Simulation summary

DFT (PBEsol) run on AlB2-type TiB2 [P6/mmm] finished: volume of the conventional unit cell (Z = 1) = 25.11 Å³, volume per atom = 8.371 Å³
r2SCAN+D4 run on tetradymite-type Sb2Te2Se [No. 166] finished: volume of the conventional unit cell (hexagonal axes) = 469.5 Å³, number of formula units Z = 3, volume per atom = 31.30 Å³
SevenNet-l3i5 (machine-learned potential) run on PdCoCu4 intermetallic [No. 47] finished: volume of the conventional unit cell = 73.33 Å³, number of formula units Z = 1
r2SCAN meta-GGA run on cesium bismuth fluoride (Cs3BiF6) [No. 84] finished: volume of the conventional unit cell = 575.0 Å³, number of atoms in the cell = 20